[r²SCAN shifted to the HSE06 gap] CsCuZrS₃ (space group Cmcm): theoretical absorption threshold measured from the band-gap energy = 0.03 eV, direct optical absorption onset E_onset at 10 μm⁻¹ = 2.63 eV, direct absorption coefficient at 589 nm = 1.9 per μm, ideal solar cell efficiency for a 0.5 μm thick absorber with direct absorption only = 28.2 %
[DFT (r2SCAN)] LaYIn6 (space group P4/mmm): volume = 26 Å^3/atom
[DFT (r2SCAN)] Sc₄NiRh₂Au (space group R3̄m): shear modulus = 40.8 GPa, elastic modulus (E) = 111 GPa, lateral contraction ratio ν = 0.36, crystal density = 7.79 g/cm3, bulk modulus B = 130 GPa, universal anisotropy index A^U = 0.22
[r²SCAN+rVV10] barium hexafluorophosphate (Ba(PF₆)₂) (space group P1): elastic stiffness C24 = -1.6 GPa, elastic stiffness C25 = 3.9 GPa, elastic stiffness C26 = -0.1 GPa, elastic stiffness C34 = 0.8 GPa, elastic stiffness C35 = -1.4 GPa, elastic stiffness C36 = -0.9 GPa
[r²SCAN+rVV10] Ba4RhAuZn2 (space group P-6m2): bare Drude plasma energy = 2.15 eV, lowest bare plasma energy over all polarisations = 2.08 eV, lowest plasmon frequency = 4.39 eV, spectral width of the transmission window above the plasmon = 0.00 eV, Q_LSP (−ε′/ε″) at 633 nm = 0.41, total solar absorptance of an opaque surface = 43 %
[DFT (r2SCAN)] PdNi3 (space group C2/m), spins ferromagnetic: theoretical energy band gap = 0.0 eV
[r²SCAN+rVV10] ZnGa₂Te₂Se₂ (space group P1), temp. 300 K: 50% thermal conductivity accumulation frequency at 100 nm grain size = 45 cm-1, 90% thermal conductivity accumulation frequency at 100 nm grain size = 81 cm-1
[r²SCAN+U+rVV10 shifted to the HSE06 gap] YFe₂Br₈ (space group Cm): theoretical absorption threshold measured from the band-gap energy = 0.05 eV, direct optical absorption onset E_onset at 10 μm⁻¹ = 2.87 eV, direct absorption coefficient at 589 nm = 4.0 per μm, ideal solar cell efficiency for a 0.5 μm thick absorber with direct absorption only = 25.2 %